Simulation summary

According to r2SCAN, a (10-11)-oriented Cs3B12H12Br surface (R-3m, no. 166) (terminated by a half-occupied layer of Cs2Br, with H beneath) has a mean surface excess energy per unit area of 0.19 J m-2 and a mean direction-averaged surface stress (tensile positive) of 0.0 N/m.
According to r2SCAN, CaAl2TeO6 (C2/c) has an energy above hull (E_hull) of 95 meV atom⁻¹, a cohesive energy of 5.48 eV per atom, a crystal density of 4.00 g cm⁻³ and a formation energy with SOC of -2.620 eV per atom.